DFT results

compound & symmetry & method & result \\
\hline
Cd1 Pb4 S1 Te4 & R-3m & r2SCAN & conventional cell volume (hexagonal axes, 30 atoms) 950.4 Å³ \\
Cd4 S3 Se1 & Pm & PBEsol & unit-cell volume 205.1 Å³; number of formula units Z 1 \\